First-principles data

1. Ag2 Cs2 Hg1 Se4 Zn1 (No. 21): rMS-RPBEl unit-cell volume (20 atoms) 597.6 Å³
2. Ag8Bi7ScF32 (I4/mmm): r2SCAN0 cell volume V 1414 Å³, number of formula units Z 2
3. CS2 (Pbcn): r2SCAN+D3(BJ) cell volume (Z = 4) 316.2 Å³
4. LiZnF3 (R3c): DFT (r2SCAN) cell volume (hexagonal axes) 305.7 Å³, number of formula units Z 6